Calculated properties

CuNi<sub>3</sub>Pd<sub>4</sub> (C2/m) was studied in r2SCAN, where its E<sub>hull</sub> equals 43 meV per atom, its cohesive energy equals 4.28 eV per atom, its DOS at the Fermi level equals 0.80 per eV per atom, its band value of the electronic specific heat coefficient equals 15.12 mJ/(mol K²) and its calculated density equals 10.56 g/cc.
Within r2SCAN, SrRh2Zn2B (P4/mmm) is found to have an E<sub>hull</sub> of 1 meV per atom, a cohesive energy of 4.15 eV per atom, a DOS at the Fermi level of 0.47 per eV per atom, a band value of the electronic specific heat coefficient of 6.66 mJ/(mol K²) and a calculated density of 7.27 g/cc.
Co<sub>3</sub>Lu<sub>2</sub>Ti (P2/m) was studied in PBEsol+DMFT, where its electronic specific heat coefficient equals 20.550 mJ/(mol K²).
Pd3Pt4In (I4/mmm) was studied in r2SCAN, where its E<sub>hull</sub> equals 18 meV per atom, its cohesive energy equals 4.93 eV per atom, its DOS at the Fermi level equals 1.16 per eV per atom, its band value of the electronic specific heat coefficient equals 21.84 mJ/(mol K²), its calculated density equals 16.18 g/cc and its formation energy per atom including spin-orbit coupling equals -0.236 eV per atom.
BaY2O4 (Pnma) was studied in r2SCAN, quasi-harmonic to first order, at constant pressure, with the electrons' part, if any, where its heat capacity at constant pressure at 300 K (r2SCAN) equals 150.5 J/(mol K).
Within r2SCAN, FePdPtRh (I-4m2) is found to have an E<sub>hull</sub> of 54 meV per atom, a cohesive energy of 5.13 eV per atom, a DOS at the Fermi level of 0.53 per eV per atom, a band value of the electronic specific heat coefficient of 5.00 mJ/(mol K²), a calculated density of 13.4 g/cc and a formation energy per atom including spin-orbit coupling of -0.159 eV per atom.
Within r2SCAN, AuRu<sub>2</sub>Ta (P4/mmm) is found to have an E<sub>hull</sub> of 78 meV per atom, a cohesive energy of 6.18 eV per atom, a DOS at the Fermi level of 0.51 per eV per atom, a band value of the electronic specific heat coefficient of 4.80 mJ/(mol K²), a calculated density of 15.92 g/cc and a formation energy per atom including spin-orbit coupling of -0.220 eV per atom.
amorphous W76B24 was studied in r2SCAN (remark: a learned potential made the glass), where its vibrational entropy at 300 K equals 3.66 k_B per atom and its phonon zero-point energy equals 43.9 meV per atom.
Au9In4 with Cu on 14 of 36 Au sites was studied in r2SCAN (remark: it fails the test of stability), where its volume change relative to the constituent elements equals -6.93 %, its formation energy (E<sub>form</sub>) equals -0.1395 eV/atom and its energy above the convex hull of competing phases equals 0.0343 eV/atom.
In<sub>3</sub>Pd<sub>6</sub>Zn (P2<sub>1</sub>/m) was studied in r2SCAN, where its E<sub>hull</sub> equals 46 meV per atom, its cohesive energy equals 3.86 eV per atom, its DOS at the Fermi level equals 0.33 per eV per atom, its band value of the electronic specific heat coefficient equals 7.8 mJ/(mol K²) and its calculated density equals 10.74 g/cc.
A thin (0001)-oriented layer of AgRu<sub>2</sub>Y<sub>4</sub> (approximately 8 Å thick, indexed in the ordered unit cell, with Er on the outermost Y sites) was studied in PBEsol+DMFT, where its electronic specific heat coefficient equals 10.626 mJ/(mol K²).
AgP<sub>2</sub>ScSe<sub>6</sub> (P-31c) was studied in r2SCAN+rVV10, where its S<sub>vib</sub> at 50 K equals 67 J/(mol K), its S<sub>vib</sub> at 100 K equals 154 J/(mol K), its S<sub>vib</sub> at 200 K equals 281 J/(mol K), its S<sub>vib</sub> at 298 K equals 369 J/(mol K), its S<sub>vib</sub> at 600 K equals 534 J/(mol K) and its S<sub>vib</sub> at 1000 K equals 660 J/(mol K).
Within PBEsol+DMFT, PdZnO2 (R-3m) (+5.4% shear strain between [1-100] and [0001]) is found to have an electronic specific heat coefficient of 6.808 mJ/(mol K²).
Within r2SCAN, Ca3U2PuN6 (C2/m) is found to have an E<sub>hull</sub> of 44 meV per atom, a cohesive energy of 5.63 eV per atom, a DOS at the Fermi level of 0.36 per eV per atom, a band value of the electronic specific heat coefficient of 10.2 mJ/(mol K²), a calculated density of 8.39 g/cc and a formation energy per atom including spin-orbit coupling of -1.562 eV per atom.
Within PBEsol+DMFT, Nb<sub>5</sub>Ta<sub>2</sub>(0001) (R-3m) (film thickness 13.3 Å) is found to have an electronic specific heat coefficient of 23.429 mJ/(mol K²).
Al<sub>7</sub>Au<sub>3</sub>Ca (R-3c) was studied in r2SCAN, where its heat capacity C<sub>v</sub> at 50 K equals 65 J/(mol K), its heat capacity C<sub>v</sub> at 100 K equals 151 J/(mol K), its heat capacity C<sub>v</sub> at 200 K equals 228 J/(mol K), its heat capacity C<sub>v</sub> at 298 K equals 252 J/(mol K), its heat capacity C<sub>v</sub> at 600 K equals 268 J/(mol K) and its heat capacity C<sub>v</sub> at 1000 K equals 272 J/(mol K).
Pt<sub>2</sub>ScY<sub>2</sub> (P4/mbm) was studied in r2SCAN, where its E<sub>hull</sub> equals 56 meV per atom, its cohesive energy equals 5.84 eV per atom, its DOS at the Fermi level equals 0.57 per eV per atom, its band value of the electronic specific heat coefficient equals 6.75 mJ/(mol K²), its calculated density equals 9.05 g/cc and its formation energy per atom including spin-orbit coupling equals -1.103 eV per atom.
Within PET-OMAD-S (machine-learned potential), AsLa<sub>2</sub>Se (P4/mmm) is found to have an entropy at 298.15 K of 168.64 J/(mol K).
Within r2SCAN, MoRh<sub>2</sub>Zn<sub>2</sub> (Cmmm) is found to have an E<sub>hull</sub> of 113 meV per atom, a cohesive energy of 4.15 eV per atom, a DOS at the Fermi level of 0.46 per eV per atom, a band value of the electronic specific heat coefficient of 5.45 mJ/(mol K²) and a calculated density of 9.86 g/cc.
Ba<sub>4</sub>GeP<sub>4</sub> (P-43n) was studied in r2SCAN+rVV10, where its heat capacity C<sub>v</sub> at 50 K equals 89.1 J/(mol K), its heat capacity C<sub>v</sub> at 100 K equals 155.7 J/(mol K), its heat capacity C<sub>v</sub> at 200 K equals 200.7 J/(mol K), its heat capacity C<sub>v</sub> at 298 K equals 212.4 J/(mol K), its heat capacity C<sub>v</sub> at 600 K equals 221.4 J/(mol K) and its heat capacity C<sub>v</sub> at 1000 K equals 223.2 J/(mol K).
yttrium oxysulfate (Y2O2(SO4)) (C2/c) was studied in r2SCAN, where its heat capacity C<sub>v</sub> at 50 K equals 22.5 J/(mol K), its heat capacity C<sub>v</sub> at 100 K equals 66.6 J/(mol K), its heat capacity C<sub>v</sub> at 200 K equals 123.3 J/(mol K), its heat capacity C<sub>v</sub> at 298 K equals 155.7 J/(mol K), its heat capacity C<sub>v</sub> at 600 K equals 198.0 J/(mol K) and its heat capacity C<sub>v</sub> at 1000 K equals 214.2 J/(mol K).
Within r2SCAN, Hf<sub>2</sub>MgNSc (P4/mmm) is found to have an E<sub>hull</sub> of 110 meV per atom, a cohesive energy of 5.42 eV per atom, a DOS at the Fermi level of 0.45 per eV per atom, a band value of the electronic specific heat coefficient of 5.35 mJ/(mol K²), a calculated density of 8.23 g/cc and a formation energy per atom including spin-orbit coupling of -0.774 eV per atom.
Within r2SCAN, Ce<sub>2</sub>In<sub>8</sub>Pd (P4/mmm) is found to have an E<sub>hull</sub> of 0.0 meV per atom, a cohesive energy of 3.40 eV per atom, a DOS at the Fermi level of 0.49 per eV per atom, a band value of the electronic specific heat coefficient of 12.8 mJ/(mol K²) and a calculated density of 7.95 g/cc. Experimentally, it has a Sommerfeld coefficient of 1496 mJ/(mol K²) (Ho2CoGa8 type, approximate, heavy-fermion state at low temperature).
V4Nb2MoWS16 (Amm2) was studied in PBEsol+DMFT, where its electronic specific heat coefficient equals 70.87 mJ/(mol K²).